We ran r2SCAN on CuRhCaGe2 (I-4m2, tetragonal) and found that its volume is 18 Å³/atom.
When Sr2CoB2O6 (C2/m, monoclinic) (evaluated at temperature T = 300 K) is calculated with r2SCAN+U, the isochoric heat capacity is 2.50 MJ/(m³ K).
When ordered Hf0.5Ti0.5Pt (Amm2, orthorhombic) is calculated with r2SCAN, the absorption of a small sphere in water (400 to 700 nm) is 15 μm²/μm³ and the absorption of a small sphere in water (700 to 1350 nm) is 4.6 μm²/μm³.
When Al17O21N3 (P1, triclinic) is calculated with diffusion Monte Carlo on cohesion (with LDA's fixed nodes, against r2SCAN), the correction by diffusion Monte Carlo to the cohesive energy is 0.03 eV per atom.
When PtFrH2 (Cmcm, orthorhombic) is calculated with PBEsol, the lowest optical phonon at the zone centre (negative if imaginary) is 13.78 cm⁻¹.
We ran r2SCAN on a single aluminum impurity atom in In5RhPr (P4/mmm, tetragonal) (remark: it replaces In) and found that its heat of solution at saturation is 0.72 eV and its change of volume is -6.1 Å³ per solute atom.
We ran r2SCAN on GaAu3O4 (P-1, triclinic) and found that its density is 11.11 g/cm³, its energy above competing phases is 53 meV/atom and its cohesive energy is 3.73 eV/atom.
We ran r2SCAN on La3PuO7 (Cmcm) and found that its distance to the next valence band of its spin is 0.07 eV.
When In2O5As (P-1, triclinic) is calculated with r2SCAN, the energy above hull is 62 meV/atom, the cohesive energy is 4.34 eV/atom and the density is 6.01 g/cm³.
When YRh2NiB (P4/mmm) (-2% uniaxial strain along [100]) is calculated with r2SCAN, the lowest optical phonon at the zone centre (negative if imaginary) is 82.42 cm⁻¹.
When Mg3Ti4P6O24 (P-1, triclinic) is calculated with r2SCAN+U, the bulk modulus is 116 GPa.
We ran r2SCAN+rVV10 on Cs2LiLuBi2 (Ibam) and found that its field gradient Vzz (Cs) is -1.16 ×10²¹ V/m², its field gradient's asymmetry (Cs) is 0.16, its quadrupole coupling size (Cs) is 0.096 MHz, its highest NQR line (Cs) is 0.021 MHz, its field gradient Vzz (Li) is 0.066 ×10²¹ V/m² and its field gradient's asymmetry (Li) is 0.74.
When SmRh4B4 (P42/nmc) is calculated with r2SCAN, the interband ε2 (3 eV) is 15 and the interband ε2 (5 eV) is 9.3.
We ran r2SCAN+rVV10 on FrGdSe2 (R-3m) and found that its field gradient Vzz (Se) is -0.08 ×10²¹ V/m² and its field gradient's asymmetry (Se) is 0.30.
When La2Rh2Cd (P4/mbm) is calculated with r2SCAN, the field gradient Vzz (La) is -7.33 ×10²¹ V/m², the field gradient's asymmetry (La) is 0.71, the quadrupole coupling size (La) is 36.5 MHz, the highest NQR line (La) is 7.40 MHz, the field gradient Vzz (Rh) is 8.84 ×10²¹ V/m² and the field gradient's asymmetry (Rh) is 0.34.
When N on O's site in AuAsO4 (C2/c) (site 8f at 0.02 0.23 0.07, in equilibrium with the phases into which the crystal would decompose) is calculated with r2SCAN with HSE06 band edges, the formation energy with Fermi level in mid gap is 4.22 eV.
When vanadium digermanide (I4/mmm, tetragonal) is calculated with HSE06, the lowest optical phonon at the zone centre (negative if imaginary) is 170.0 cm⁻¹.
We ran r2SCAN on Sr4NF5 (Immm, orthorhombic) and found that its electron mass (along a) is 0.47 m_e, its electron mass (along c) is 0.50 m_e and its electron mass (along b) is 0.52 m_e.
When ZnLaN (P42/mmc, tetragonal) is calculated with MACE-MPA-0 (machine-learned potential), the lowest optical phonon at the zone centre (negative if imaginary) is -128.7 cm⁻¹.
When Ag3ZnAl6 (P-3m1) is calculated with r2SCAN (remark: doubtful), the density of states within about 0.2 eV of the Fermi level is 0.279 states/eV per atom.
When a neutral Au-on-Pd antisite (site 3 of 3) in Pd5Au (C2/m) (36-atom cell, Au-rich) is calculated with HSE06 (remark: doubtful: it includes the strain energy of another functional's geometry), the defect formation energy is -0.2 eV.
We ran r2SCAN on Fe2Zr3Sc2 (C2/m, monoclinic) and found that its net moment is 0.0 μB/atom.
We ran r2SCAN+rVV10 on ScDy3Rb4Se8 (R-3m, rhombohedral) and found that its hole mass (in the ab plane) is 0.48 m_e and its hole mass (along c) is 3.5 m_e.
When Al incorporated on the Zn sublattice in ZnLa2BaS5 (I4/mcm, tetragonal) is calculated with r2SCAN with HSE06 band edges, the transition level above valence band (+1/0) is 2.32 eV and the transition level below conduction band (+1/0) is 0.02 eV.
We ran r2SCAN + spin-orbit coupling on holes in Sr3O(CO4) (I4/mcm) and found that its highest power factor over relaxation time (300 K) is 17 ×10¹⁰ W/(m K² s), its highest power factor over relaxation time (600 K) is 44 ×10¹⁰ W/(m K² s) and its highest power factor over relaxation time (900 K) is 54 ×10¹⁰ W/(m K² s).
We ran r2SCAN+rVV10 on SnN2Te2 (C2/m) and found that its electrons per atom (filled shells, Sn 5s) is 1.4, its band centre from the Fermi level (filled shells, Sn 5s) is -7.60 eV, its electrons per atom (filled shells, Sn 5p) is 2.3, its band centre from the Fermi level (filled shells, Sn 5p) is -4.24 eV, its electrons per atom (filled shells, N 2p) is 3.0 and its band centre from the Fermi level (filled shells, N 2p) is -6.69 eV.
When Li2K3F6 (Fmmm, orthorhombic) is calculated with r2SCAN, the mean Bader charge (K) is 0.88 e, the mean Bader charge (Li) is 0.91 e and the mean Bader charge (F) is -0.75 e.
When Mg3ZnSe4 (P-43m) is calculated with r2SCANh, the energy of formation is -1.3 eV/atom.
When Fe17Tb2N3 (R-3m, rhombohedral) is calculated with r2SCAN, the mean Bader basin volume (Tb) is 15.7 Å³, the mean Bader basin volume (Fe) is 12.5 Å³ and the mean Bader basin volume (N) is 10.1 Å³.
When LaCo2GeP (I4mm) is calculated with r2SCAN, the electrons per atom (filled shells, Ge 4s) is 1.4, the band centre from the Fermi level (filled shells, Ge 4s) is -9.15 eV, the electrons per atom (filled shells, Ge 4p) is 2.9, the band centre from the Fermi level (filled shells, Ge 4p) is -3.33 eV, the electrons per atom (filled shells, P 3p) is 3.7 and the band centre from the Fermi level (filled shells, P 3p) is -4.44 eV.
When InFe2Sc (Pmma, orthorhombic) is calculated with r2SCAN, the volume is 17 Å³/atom.
We ran HSE06 + spin-orbit coupling on Mo3Te2S4 (P3m1, trigonal) and found that its undoped Seebeck coefficient with scattering by density of states (600 K) is -29 μV/K and its undoped Seebeck coefficient with scattering by density of states (900 K) is -40 μV/K.